First-principles data

Compound, Symmetry, Theory, Result
Sb₃AlAs₄, Pmm2, SevenNet-l3i5 (machine-learned potential), cell volume V 202.1 Å³; number of formula units Z 1
Hg₃Sb₂Se₆, I-43m, r²SCAN+rVV10, unit cell volume 1400 Å³; number of atoms in the cell 44
Cu₄SnP₄, P-43m, r²SCAN, unit cell volume (9 atoms) 162.7 Å³
Rb₂TcI₆, P2₁/c, r²SCAN+rVV10, volume of the conventional unit cell 711.5 Å³; number of formula units Z 2
RuPt₅, Cmmm, r²SCAN+rVV10, unit cell volume 177.9 Å³; number of formula units Z 2
Cu₇Ni₂Sn₂Sb, P-3m1, GGA-PBEsol, cell volume V (12 atoms) 163.1 Å³
HfV₃, P4/nmm, PET-MAD-S 1.6 (machine-learned potential), conventional cell volume (8 atoms) 124.7 Å³
V₂WCr₆, R-3, r²SCAN, volume of the conventional unit cell (hexagonal axes) 355.6 Å³; number of atoms in the cell 27
CuRh₂O₄, I4₁/amd, HSE, cell volume V (28 atoms) 300.7 Å³
K₅Ni₂O₆, C2/m, r²SCAN, unit cell volume 437.6 Å³; number of formula units Z 2
Rb₂KTlF₆, Fm-3m, r²SCAN, volume of the unit cell 798.8 Å³; number of atoms in the cell 40
TaNb₂W₃, P4/mmm, TPSS, volume of the conventional unit cell (6 atoms) 100.6 Å³; volume per atom 16.76 Å³
ScMn₂Pd₉, P4/mmm, r²SCAN, cell volume V 181.6 Å³; number of formula units Z 1
SrAl9ZrO15(BO3), P63/m, r²SCAN, unit cell volume (Z = 2) 561.6 Å³
Mg₂Ni₂Al, Immm, MACE-MPA-0 (machine-learned potential), unit cell volume (Z = 2) 155.7 Å³
defect chalcopyrite MgGa₂Se₄, -, vdW-DF3-opt2, unit cell volume (14 atoms) 354.2 Å³